Computed values

BaCaZn₂Ge₂ (space group P-3m1, trigonal) by DFT (r2SCAN) -> electrons per atom (filled shells, Ge 4p) 4.3, band centre from the Fermi level (filled shells, Ge 4p) -2.15 eV
TaNiGe (space group Pnma, orthorhombic) by DFT (LDA) -> density of states within about 0.4 eV of the Fermi level 0.560 states/eV per atom